DFT results

## NbWGe₂Si₂ [P4mm, #99]
PET-OMAD-S (machine-learned potential) results
unit cell volume (Z = 1): 87.86 Å³

## Ga₆Se₃S₂ [R3̄m, #166]
PBEsol results
unit cell volume (hexagonal axes): 636.9 Å³
number of atoms in the cell: 33

## hexagonal CuS
r2SCAN results
unit cell volume: 201.2 Å³
number of formula units Z: 6

## Pb₂TiVO₆ [Pmm2, #25]
r²SCAN+U results
unit cell volume: 134.7 Å³
number of formula units Z: 1
volume per atom: 13.47 Å³

## Dy₃CrO₆ [R3̄, #148]
r²SCAN+U results
unit cell volume (hexagonal axes): 804.0 Å³
number of atoms in the cell: 60

## Ba₂TiO₄ [I4/mmm, #139]
HSE06 results
unit cell volume: 212.2 Å³
number of formula units Z: 2

## Co₂B [I4/mcm, #140]
r²SCAN+rVV10 results
unit cell volume (Z = 4): 102.4 Å³

## Ag₂CdGeS₂TeSe [P1, #1]
PBEsol results
unit cell volume: 199.7 Å³
number of formula units Z: 1

## Ba3Nb2VO9 [P-3m1]
PBE+U results
unit cell volume: 213.2 Å³
number of formula units Z: 1

## ZrPtAg [I4mm, #107]
PBEsol results
unit cell volume: 105.8 Å³
number of atoms in the cell: 6
volume per atom: 17.63 Å³

## MgHfInC [P6̄m2, #187]
PBEsol results
unit cell volume: 140.9 Å³
number of formula units Z: 2
volume per atom: 17.62 Å³

## TiSi [P2₁/m, #11]
HSE12s results
unit cell volume (4 atoms): 57.98 Å³
volume per atom: 14.49 Å³

## TiMoTe4 [P-6m2]
LDA results
unit cell volume: 146.7 Å³
number of formula units Z: 1

## Zn2Ta3NbN8 [R-3m]
r2SCAN results
unit cell volume (hexagonal axes): 497.3 Å³
number of atoms in the cell: 42
volume per atom: 11.84 Å³

## Dy2O3 [Ia-3]
SCAN results
unit cell volume: 1175 Å³
number of formula units Z: 16

## Sc₄Pd₁₅In [P4/mmm, #123]
r2SCAN results
unit cell volume (Z = 1): 315.0 Å³

## LaYMg₆ [P4/mmm, #123]
GAM results
unit cell volume (Z = 1): 202.0 Å³

## FeCoB [Amm2, #38]
PBE results
unit cell volume (Z = 8): 212.3 Å³
volume per atom: 8.845 Å³

## CdHF [F-43m]
PBE+rVV10L results
unit cell volume (Z = 4): 153.9 Å³

## SiGe3O8 [C2]
MACE-MPA-0 (machine-learned potential) results
unit cell volume: 382.3 Å³
number of atoms in the cell: 24

## Hf2NbVN4 [Cm]
HSE06 results
unit cell volume (Z = 2): 173.0 Å³

## B₄P₃Sb [P3m1, #156]
PBEsol+D3(BJ) results
unit cell volume: 101.8 Å³
number of formula units Z: 1
volume per atom: 12.72 Å³

## B2 CaPd
PBE results
unit cell volume (2 atoms): 44.23 Å³

## ordered MgZr₀.₅Ti₀.₅ [P4mm, #99]
EAM (force field) results
remark: doubtful: it relaxed to a cell whose proportions differ from the given one's by over 8%
unit cell volume: 84.56 Å³
number of atoms in the cell: 4
volume per atom: 21.14 Å³